9R-barium manganite
functional: r²SCAN+U
cell volume (hexagonal axes): 584.1 Å³
number of formula units Z: 9
volume per atom: 12.98 Å³

ZrPtIn5 (space group P4/mmm)
functional: r2SCAN meta-GGA
cell volume (7 atoms): 155.3 Å³

Zn4SeS2Te (space group I-4)
functional: GGA-PBEsol
cell volume: 350.3 Å³
number of formula units Z: 2
volume per atom: 21.89 Å³

anti-CdCl2-type cesium oxide (space group R-3m, no. 166)
functional: r²SCAN+rVV10
cell volume (hexagonal axes, 9 atoms): 287.1 Å³